First-principles data

TiPt2Al (P4/mmm)
functional: PET-OMat-S (machine-learned potential)
cell volume V (Z = 1): 60.23 Å³

Pb5Se4Te (P-6m2)
functional: GGA-PBEsol
unit cell volume: 727.1 Å³
number of atoms in the cell: 20
volume per atom: 36.36 Å³